{"compound": "CaPdZn2", "space_group": "Cmcm", "method": "r²SCAN", "C11 [GPa]": 114, "C12 [GPa]": 47.4, "C13 [GPa]": 72.7, "C22 [GPa]": 89.0, "C23 [GPa]": 32.2, "C33 [GPa]": 81.2}
{"compound": "IrPtSi4", "space_group": "I41/amd", "method": "r²SCAN", "C11 [GPa]": 211, "C12 [GPa]": 170, "C13 [GPa]": 171, "C33 [GPa]": 211, "C44 [GPa]": 58.8, "C66 [GPa]": 56.5}
{"compound": "tungstic oxide", "space_group": "P21/c", "method": "r²SCAN", "C11 [GPa]": 159, "C12 [GPa]": 63.4, "C13 [GPa]": 37.0, "C22 [GPa]": 97.4, "C23 [GPa]": 18.9, "C33 [GPa]": 170}
{"compound": "Sc4Co5Al", "space_group": "P4/mmm", "method": "r²SCAN", "C11 [GPa]": 200, "C12 [GPa]": 63.4, "C13 [GPa]": 53.7, "C33 [GPa]": 228, "C44 [GPa]": 60.6, "C66 [GPa]": 86.1}
{"compound": "CaCoGa4", "space_group": "Pmma", "method": "r²SCAN", "C44 [GPa]": 69.4, "C55 [GPa]": 45.6, "C66 [GPa]": 68.6}
{"compound": "SrTa4S8", "space_group": "P-1", "method": "r2SCAN+rVV10", "C11 [GPa]": 195, "C12 [GPa]": 57.9, "C13 [GPa]": 17.9, "C22 [GPa]": 193, "C23 [GPa]": 17.1, "C33 [GPa]": 78.9}
{"compound": "Fe2Ti3V(PO4)6", "space_group": "P1", "method": "r2SCAN+U", "C44 [GPa]": 63.9, "C55 [GPa]": 57.1, "C66 [GPa]": 53.0, "C14 [GPa]": -2.9, "C15 [GPa]": -12.4, "C16 [GPa]": -1.3}
{"compound": "BaFeN3", "space_group": "Cmcm", "method": "r²SCAN", "remark": "elastically unstable", "C44 [GPa]": 35.5, "C55 [GPa]": 23.0, "C66 [GPa]": -5.4}
{"compound": "CaVF5", "space_group": "C2/c", "method": "r2SCAN+U", "C44 [GPa]": 34.5, "C55 [GPa]": 60.6, "C66 [GPa]": 17.4, "C15 [GPa]": 59.7, "C25 [GPa]": -20.5, "C35 [GPa]": -23.9}
{"compound": "YSc2Sn", "space_group": "Cmcm", "method": "r²SCAN", "C44 [GPa]": 47.4, "C55 [GPa]": 64.0, "C66 [GPa]": 43.8}
{"compound": "La3ZnGa2", "space_group": "P4/mmm", "method": "r²SCAN", "C11 [GPa]": 75.7, "C12 [GPa]": 37.7, "C13 [GPa]": 42.2, "C33 [GPa]": 78.4, "C44 [GPa]": 34.6, "C66 [GPa]": 37.7}
{"compound": "yttrium titanium tantalum oxide", "space_group": "P-31c", "method": "r²SCAN", "C11 [GPa]": 331, "C12 [GPa]": 152, "C13 [GPa]": 109, "C33 [GPa]": 193, "C44 [GPa]": 81.7, "C15 [GPa]": 25.4}